Simulation summary

SrNb2O4 in Pbcm; DFT-r2SCAN; highest phonon frequency: 702 cm-1; highest longitudinal phonon frequency at gamma: 702 cm-1; mean phonon frequency: 366 cm-1; Debye temperature of the mean phonon frequency: 701 K; widest phonon gap: 41 cm-1; zero point energy: 68.0 meV/atom
LaHgTc2O8 in P-3m1; r2SCAN+rVV10 (remark: has imaginary modes; may be too low, without LO-TO splitting); highest phonon frequency: 956 cm-1
Sr2Bi in I4/mmm; r2SCAN+rVV10 (remark: may be too low, without LO-TO splitting); highest phonon frequency: 151 cm-1
Y2OS2 in P21/c; DFT-r2SCAN; highest phonon frequency: 518 cm-1; mean phonon frequency: 240 cm-1; Debye temperature of the mean phonon frequency: 460 K; widest phonon gap: 58 cm-1; zero point energy: 44.6 meV/atom; isochoric specific heat at 298 K: 0.426 J/(g K)
PtVO4 in I41md; DFT-r2SCAN; highest phonon frequency: 766 cm-1; mean phonon frequency: 416 cm-1; Debye temperature of the mean phonon frequency: 797 K; widest phonon gap: 22 cm-1; zero point energy: 77.3 meV/atom; isochoric specific heat at 298 K: 0.342 J/(g K)
Na4FePtO6 in C2; r2SCAN+U (remark: may be too low, without LO-TO splitting); highest phonon frequency: 594 cm-1
ilmenite-type lithium tantalate; DFT-r2SCAN; highest phonon frequency: 809 cm-1; highest longitudinal phonon frequency at gamma: 803 cm-1; mean phonon frequency: 366 cm-1; Debye temperature of the mean phonon frequency: 703 K; widest phonon gap: 20 cm-1; zero point energy: 68.1 meV/atom; vs measured: LiTaO3 (R3c): Debye temperature 452 K (diffraction, tantalum-rich crystal, X-ray Debye-Waller factor)
Pb2VO2F5 in P-1; DFT-r2SCAN; highest phonon frequency: 952 cm-1; highest longitudinal phonon frequency at gamma: 952 cm-1; mean phonon frequency: 264 cm-1; Debye temperature of the mean phonon frequency: 506 K; widest phonon gap: 258 cm-1; zero point energy: 49.1 meV/atom
Y4GeTe4 in C2/m; r2SCAN+rVV10 (remark: may be too low, without LO-TO splitting); highest phonon frequency: 212 cm-1
B8O in Pm; DFT-r2SCAN; highest phonon frequency: 1176 cm-1; highest longitudinal phonon frequency at gamma: 1168 cm-1; mean phonon frequency: 740 cm-1; Debye temperature of the mean phonon frequency: 1420 K; widest phonon gap: 72 cm-1; zero point energy: 137.6 meV/atom
yttrium orthoaluminate in R-3c; DFT-r2SCAN; highest phonon frequency: 790 cm-1; highest longitudinal phonon frequency at gamma: 790 cm-1; mean phonon frequency: 401 cm-1; Debye temperature of the mean phonon frequency: 769 K; widest phonon gap: 0 cm-1; zero point energy: 74.6 meV/atom
Cu2PO4 in P-1; DFT-r2SCAN (remark: may be too low, without LO-TO splitting); highest phonon frequency: 1159 cm-1
Na6ZnS4 in P63mc; DFT-r2SCAN; highest phonon frequency: 327 cm-1; highest longitudinal phonon frequency at gamma: 327 cm-1; mean phonon frequency: 173 cm-1; Debye temperature of the mean phonon frequency: 332 K; widest phonon gap: 15 cm-1; zero point energy: 32.2 meV/atom
YMoB4 in Pbam; DFT-r2SCAN; highest phonon frequency: 879 cm-1; mean phonon frequency: 477 cm-1; Debye temperature of the mean phonon frequency: 916 K; widest phonon gap: 58 cm-1; zero point energy: 88.8 meV/atom; isochoric specific heat at 298 K: 0.425 J/(g K)
BaErCuSe3 in Cmcm; r2SCAN+rVV10; highest phonon frequency: 215 cm-1; highest longitudinal phonon frequency at gamma: 215 cm-1; mean phonon frequency: 123 cm-1; Debye temperature of the mean phonon frequency: 235 K; widest phonon gap: 0 cm-1; zero point energy: 22.8 meV/atom
thallium(I) orthoborate in P63/m; DFT-r2SCAN; highest phonon frequency: 1233 cm-1; highest longitudinal phonon frequency at gamma: 1233 cm-1; mean phonon frequency: 322 cm-1; Debye temperature of the mean phonon frequency: 618 K; widest phonon gap: 287 cm-1; zero point energy: 59.9 meV/atom
Mg(IO3)2 in P21; DFT-r2SCAN; highest phonon frequency: 864 cm-1; highest longitudinal phonon frequency at gamma: 864 cm-1; mean phonon frequency: 358 cm-1; Debye temperature of the mean phonon frequency: 688 K; widest phonon gap: 242 cm-1; zero point energy: 66.7 meV/atom
Ba4PdP2 in I-42d; r2SCAN+rVV10; highest phonon frequency: 251 cm-1; highest longitudinal phonon frequency at gamma: 251 cm-1; mean phonon frequency: 104 cm-1; Debye temperature of the mean phonon frequency: 199 K; widest phonon gap: 12 cm-1; zero point energy: 19.3 meV/atom
manganese cordierite Mn2Al4Si5O18; r2SCAN+U; highest phonon frequency: 1225 cm-1; highest longitudinal phonon frequency at gamma: 1225 cm-1; mean phonon frequency: 503 cm-1; Debye temperature of the mean phonon frequency: 966 K; widest phonon gap: 86 cm-1; zero point energy: 93.6 meV/atom
LiAlB2O5 in C2/c; DFT-r2SCAN; highest phonon frequency: 1563 cm-1; highest longitudinal phonon frequency at gamma: 1563 cm-1; mean phonon frequency: 596 cm-1; Debye temperature of the mean phonon frequency: 1143 K; widest phonon gap: 117 cm-1; zero point energy: 110.8 meV/atom
Sr6Si2NF in Fm-3m; r2SCAN+rVV10 (remark: has imaginary modes; may be too low, without LO-TO splitting); highest phonon frequency: 437 cm-1
Sr2ZnBiP in P21/m; r2SCAN+rVV10; highest phonon frequency: 386 cm-1; highest longitudinal phonon frequency at gamma: 386 cm-1; mean phonon frequency: 132 cm-1; Debye temperature of the mean phonon frequency: 252 K; widest phonon gap: 104 cm-1; zero point energy: 24.5 meV/atom
MgZrPt2Sb2 in I-42d; DFT-r2SCAN; highest phonon frequency: 251 cm-1; mean phonon frequency: 153 cm-1; Debye temperature of the mean phonon frequency: 293 K; widest phonon gap: 25 cm-1; zero point energy: 28.4 meV/atom; isochoric specific heat at 298 K: 0.190 J/(g K)
Sm3CuSiS7 in P63; DFT-r2SCAN; highest phonon frequency: 571 cm-1; highest longitudinal phonon frequency at gamma: 570 cm-1; mean phonon frequency: 220 cm-1; Debye temperature of the mean phonon frequency: 421 K; widest phonon gap: 95 cm-1; zero point energy: 40.9 meV/atom